* Cu10Fe2Sb4S13 (I-42m): DFT-r2SCAN Néel temperature 206 K, mean-field ordering temperature 285 K, spin wave (SW) bandwidth WSW 62 meV, fastest spin-wave speed 14 km/s, lowest spin-wave speed c_min 10 km/s
* BaCa₂Y₆O₁₂ (P6̄, hexagonal), electron transport: r²SCAN with spin–orbit coupling max. power factor/τ (T = 300 K) 11 ×10¹⁰ W/(m K² s), max. power factor/τ (T = 600 K) 19 ×10¹⁰ W/(m K² s), max. power factor/τ (T = 900 K) 24 ×10¹⁰ W/(m K² s)